crystal; space group; method; result
Au₅Ag; P-62m, #189; r²SCAN; volume of the conventional unit cell (6 atoms) 105.1 Å³
KZnSb; P213; r²SCAN; unit cell volume (12 atoms) 380.4 Å³
Pb2ZnF6; I4/mmm; PBE0; unit cell volume (18 atoms) 253.4 Å³
BiTaK₂O₆; Fm-3m, #225; r²SCAN+rVV10; "unit cell volume (Z = 4) 535.3 Å³; volume per atom 13.38 Å³"
σ-AlTa₂; P4₂/mnm, #136; GGA-PBE; volume of the conventional unit cell (30 atoms) 514.7 Å³
GaNbHfC; P-6m2, #187; AM05; "unit cell volume (8 atoms) 118.7 Å³; volume per atom 14.84 Å³"
AlMg₃K₄Te₄SCl₃; P1, #1; r²SCAN; unit cell volume (Z = 1) 516.5 Å³
Nb2O5; P2/m; GGA-PBEsol; "unit-cell volume (Z = 1) 95.94 Å³; volume per atom 13.71 Å³"
MgGeSb₂; P3m1, #156; PET-OMAD-S (machine-learned potential); "unit cell volume (4 atoms) 126.1 Å³; volume per atom 31.54 Å³"
ZrHfSc₄O₁₀; Amm2, #38; SevenNet-0 (machine-learned potential); "cell volume 442.8 Å³; number of formula units Z 2"
Lu₄AsS₃; I4/mmm, #139; r²SCAN; "conventional cell volume 323.2 Å³; number of atoms in the cell 16"
MoBiO₄; Pna2₁, #33; r²SCAN; volume of the unit cell (Z = 4) 323.5 Å³